DFT results

Task: estimate the r²SCAN with HSE06 band edges result for a Si_Mg center in chalcopyrite MgSiAs2 (in the growth that favours it most).
Answer: energy of defect formation with the Fermi level at the gap centre 1.58 eV